Computed values

formula & space group & method & remark & result \\
\hline
L21 Fe$_2$MnSi & - & r2SCAN+rVV10 & - & conventional cell volume 171.4 Å³; number of atoms in the cell 16 \\
zinc-blende AlAs & F-43m & MACE-MPA-0 (machine-learned potential) & - & conventional cell volume (8 atoms) 187.0 Å³; volume per atom 23.37 Å³ \\
Al1 Au2 Ti1 & Fm$\bar{3}$m & EAM (force field) & - & conventional cell volume 285.9 Å³; number of formula units Z 4 \\
ordered Ga$_{0.5}$Al$_{0.5}$Sb & R3m & LDA & - & conventional cell volume (hexagonal axes) 336.6 Å³; number of atoms in the cell 12 \\
F6 In1 Li1 Rb2 & Fm$\bar{3}$m & LDA & - & conventional cell volume 549.2 Å³; number of atoms in the cell 40 \\
Mn3 O6 Re1 & Pc & r2SCAN & - & conventional cell volume (20 atoms) 215.0 Å³ \\
MgMn2PdO6 & Cmmm & r2SCAN+U & - & conventional cell volume 203.8 Å³; number of atoms in the cell 20 \\
HgMg5Te6 & Cm & PET-MAD-S 1.6 (machine-learned potential) & - & conventional cell volume 816.2 Å³; number of formula units Z 2 \\
Ag3 Cu7 Mg2 & R$\bar{3}$m & r2SCAN & - & conventional cell volume (hexagonal axes, 36 atoms) 531.4 Å³ \\
CsCo2P2 & I4/mmm & PBEsol & - & conventional cell volume 189.3 Å³; number of formula units Z 2 \\
zinc blende AlSb & - & B3LYP & - & conventional cell volume 243.3 Å³; number of atoms in the cell 8; volume per atom 30.41 Å³ \\
Fe1 O8 Rb1 Se2 & P321 & r2SCAN+U & - & conventional cell volume (12 atoms) 194.0 Å³; volume per atom 16.17 Å³ \\
Al3 Ga5 La2 & Ibam & r2SCAN & - & conventional cell volume 825.2 Å³; number of formula units Z 4 \\
Cr1 O5 V1 & P4/nmm & r2SCAN+U & - & conventional cell volume (14 atoms) 184.2 Å³ \\
PbZr3O7 & P21/m & r2SCAN & - & conventional cell volume (Z = 2) 326.3 Å³ \\
SnZn3Se2STe & Cm & PBEsol & - & conventional cell volume (16 atoms) 394.2 Å³; volume per atom 24.64 Å³ \\
O6 Sc1 Ti2 Y1 & P3m1 & r2SCAN & - & conventional cell volume 112.1 Å³; number of formula units Z 1 \\
C2 Hf3 N2 Ti1 & P4mm & HSE06 & - & conventional cell volume (8 atoms) 92.37 Å³; volume per atom 11.55 Å³ \\
Al4 Pd1 Rh3 & P4/mmm & r2SCAN & - & conventional cell volume (Z = 1) 107.8 Å³; volume per atom 13.48 Å³ \\
SiGe & Imm2 & PBE & - & conventional cell volume 187.2 Å³; number of formula units Z 4 \\
Al3 In1 N8 Si2 Zn2 & C2 & PBEsol & doubtful: it relaxed to a cell whose proportions differ from the given one's by over 8% & conventional cell volume 349.0 Å³; number of formula units Z 2 \\
Mo2S3 & P21/m & r2SCAN & - & conventional cell volume (Z = 2) 167.0 Å³ \\
C2 Ge3 & Imm2 & PBEsol & - & conventional cell volume (Z = 4) 271.2 Å³; volume per atom 13.56 Å³ \\
In3 Rh7 & C2/m & r2SCAN & - & conventional cell volume 308.4 Å³; number of atoms in the cell 20 \\
Ca1 F4 Pb1 & P4/mmm & r2SCAN & - & conventional cell volume (6 atoms) 91.92 Å³ \\
Co2 Ge1 Ni2 Si1 & P4mm & HISS & doubtful & conventional cell volume (6 atoms) 73.83 Å³ \\
Pb1 Te4 Zn2 & I$\bar{4}$2m & PBEsol & - & conventional cell volume 432.7 Å³; number of atoms in the cell 14; volume per atom 30.91 Å³ \\
bcc W & - & PBEsol & - & conventional cell volume (2 atoms) 31.35 Å³ \\
Pd3Hg4Pb3 & Im-3m & r2SCAN+rVV10 & - & conventional cell volume 896.8 Å³; number of formula units Z 4 \\
In3Ga3Sb4As2 & P3m1 & PET-MAD-S 1.6+D3(BJ) (machine-learned potential) & - & conventional cell volume 351.7 Å³; number of atoms in the cell 12; volume per atom 29.31 Å³ \\
Hg1 I6 Te1 & P1 & PBE & - & conventional cell volume (Z = 1) 395.0 Å³; volume per atom 49.38 Å³ \\
Ca1 O4 S1 & I222 & PBE0 & - & conventional cell volume 848.4 Å³; number of formula units Z 10 \\